Simulation summary

[HSE06 + SOC] AlN/AlGaN (43.75% Al) interface, coherently strained to (0001)-oriented GaN (remark: this method failed a lab check: barrier for holes): hole barrier from AlN into Al0.4375Ga0.5625N = -0.221 eV
[r2SCAN with HSE06 band edges] PZT 50/50 (space group R3m), Co in an interstitial position (remark: further charges may be stable): no. of unpaired e⁻ (charge +4) = 3, no. of unpaired e⁻ (charge +3) = 2, no. of unpaired e⁻ (charge +2) = 1
[r2SCAN+rVV10 with HSE06 band edges] NiAl(110)–1L-PbI2 interface (remark: this method failed a lab check: a barrier's change between two contacts, against spectra): Schottky barrier Φ_p = 2.134 eV
[hybrid DFT (HSE06)] AgSbF4 (space group P4/mmm): mean atomic volume = 14.8 Å^3/atom
[hybrid DFT (HSE06)] CuMg7O8 (space group P4/mmm) (remark: with a line 88% as strong at 397 cm⁻¹): HSE06 frequency of the most intense IR mode = 425 1/cm
[DFT (r2SCAN)] Pt4Cu5 (space group I4/mmm): formation enthalpy = -0.14 eV per atom
[r2SCAN+rVV10] C24H22Cu2I2N4 (space group P-1): hole effective mass m_h* at 8° to the [01−1] axis = 8.4 m₀, hole effective mass m_h* at 14° to the [111] axis = 30 m₀
[r2SCAN+U] NaCrTi2O6 (space group C2/c): Bader volume averaged over Na sites = 8.9 Å³, Bader volume averaged over Cr sites = 7.9 Å³, Bader volume averaged over Ti sites = 7.7 Å³, Bader volume averaged over O sites = 15.2 Å³
[r2SCAN+rVV10] Cs4Pr6C2I13 (space group I41/amd): V_zz at the Cs nucleus = 3.04 ×10²¹ V/m², Cs-site field-gradient asymmetry parameter = 0.90, absolute value of eQV_zz/h at the cesium nucleus = 0.252 MHz, highest-frequency Cs NQR line = 0.049 MHz, V_zz at the C nucleus = -2.81 ×10²¹ V/m², C-site field-gradient asymmetry parameter = 0.03
[r2SCAN+U] Sr2CrUO6 (space group P21/c): maximum sphere-projected spin moment = 2.44 μ_B, mean spin-splitting energy over the uppermost 1 eV of the occupied bands = 0.004 eV, splitting between spin-up and spin-down bands averaged over the bottom 1 eV of empty states = 0.010 eV
[DFT (r2SCAN)] NaTlCdS2 (space group C2/m): minimum optical phonon frequency ω_min at the Γ point (imaginary modes negative) = 31.61 1/cm, mean high-frequency relative permittivity = 5.651, n_avg (long-wavelength limit, mean over directions) = 2.377
[r2SCAN+rVV10] C6H13N3O9S2 (space group P-1): m_e* (DOS) = 8.7 m₀, N_c at 300 K = 6.4e+20 cm^-3, CB1–CB2 separation = 0.07 eV, density-of-states mass m_d* for holes = 22 m₀, effective valence band density of states (300 K) = 2.5e+21 cm^-3, energy separation between the two highest valence bands = 0.00 eV
[DFT (r2SCAN)] Fe12Cu2Al37 (space group Cm): formation enthalpy = -0.23 eV per atom
[DFT (r2SCAN)] Ca3Pd (space group Pnma), neutral Ca monovacancy, Wyckoff 8d, x = 0.17, y = 0.07, z = 0.67, calcium-rich growth: formation energy E_f = 1.47 eV
[r2SCAN+U] chromium arsenate (space group Imma): bulk modulus B = 103 GPa
[hybrid DFT (HSE06)] BaZn2O3 (space group Immm), O monovacancy, on the 4j site with fractional coordinates 0.5, 0, 0.21 (remark: further charges may be stable): (2+/0) CTL above the VBM = 2.39 eV, (2+/0) CTL below the CBM = 0.76 eV
[DFT-PBEsol] TiSb (space group P213), on the lattice of ZrSb: density of states N(E) averaged over approximately E_F ± 0.2 eV = 0.693 states/eV per atom, Voigt–Reuss–Hill shear modulus = 36.28 GPa, Hill Young's modulus E_H = 89.20 GPa, elastic modulus C11 = 116.7 GPa, elastic modulus C12 = 24.04 GPa, elastic modulus C44 = 30.78 GPa
[DFT (r2SCAN)] ScTaCr4 (space group F-43m): reflectivity (450 nm) = 61 %, reflectivity (550 nm) = 66 %, reflectivity (633 nm) = 69 %, reflectivity (650 nm) = 70 %
[HSE12s] Pb3MoO6 (space group R-3): elastic modulus C13 = 58.61 GPa, elastic modulus C33 = 104.2 GPa, elastic modulus C44 = 12.80 GPa, Hill-averaged Poisson ratio = 0.421, polycrystalline P-wave velocity = 3.216 km s⁻¹, S-wave velocity of the polycrystalline material = 1.188 km s⁻¹
[r2SCAN+rVV10] Cs6K3GaSb4 (space group P63/mmc): specific heat c_v at 298 K = 0.234 J/g·K
[r2SCAN+rVV10 with HSE06 band edges] YB12(100) (Fm-3m) contact on Sr2ZnN2(001) (I4/mmm) (remark: this method failed a lab check: a barrier's change between two metals on one substrate): Schottky barrier Φ_n = 0.52 eV, Schottky barrier Φ_p = 1.10 eV
[r2SCAN+U+rVV10] Fe7O7(OH)5 (space group Cm): elastic shear modulus = 32 GPa, Young's modulus E = 85 GPa
[DFT (r2SCAN)] Rb2Pd(IO3)6 (space group R-3): Bader volume averaged over Rb sites = 24.7 Å³, Bader volume averaged over Pd sites = 10.9 Å³, Bader volume averaged over I sites = 16.6 Å³, Bader volume averaged over O sites = 15.2 Å³
[DFT (r2SCAN)] Ti2SiAs3 (space group P-4m2): closest Si–As contact distance = 2.49 Å, closest Ti–As contact distance = 2.68 Å
[DFT (r2SCAN)] sodium orthoplumbate (space group Cmcm): magnetic moment per atom = 0.00 Bohr magnetons per atom
[HSE06 + SOC] strontium hafnate (space group P4/mbm), positive charge carriers (holes): Seebeck coefficient α for a doping density of 1e+18/cm³ at 600 K = 763 μV K⁻¹, Seebeck coefficient α for a doping density of 1e+19/cm³ at 600 K = 565 μV K⁻¹, Seebeck coefficient α for a doping density of 1e+20/cm³ at 600 K = 369 μV K⁻¹, Seebeck coefficient α for a doping density of 1e+21/cm³ at 600 K = 191 μV K⁻¹
[DFT (r2SCAN)] Y3ZnC (space group Pnma): Y 4d partial density of states at the Fermi level per eV per Y atom = 0.93, Zn 3d partial density of states at the Fermi level per eV per Zn atom = 0.010, C 2p partial density of states at the Fermi level per eV per C atom = 0.21
[B3PW91] NaBaAs (space group P4/nmm): calculated smallest direct gap = 1.650 eV
[r2SCAN, quasi-harmonic to first order] Ba6Mg23Si (space group Fm-3m): average linear CTE at 300 K (r2SCAN) = 20.4 ppm/K, r2SCAN Grüneisen parameter γ at 300 K = 1.21, r2SCAN thermal pressure coefficient at 300 K = 1.62 MPa/K
[DFT (r2SCAN)] Y5ScSe6 (space group C2/m): formation enthalpy = -1.97 eV per atom
[MS0] RuPt2 (space group I4/mmm): density of states N(E) averaged over approximately E_F ± 0.2 eV = 1.166 states/eV per atom, avg. Fermi velocity v_F = 4.530 10⁵ m/s
[DFT (r2SCAN)] Pd5Au7 (space group C2/m): formation enthalpy = -0.08 eV per atom